Calculated properties

Q: What does DFT-r2SCAN give for K3VO4·7H2O (space group P21, No. 4)?
A: The electrons per atom (filled shells, H 1s) is 0.4 and the band centre from the valence band top (filled shells, H 1s) is -6.38 eV.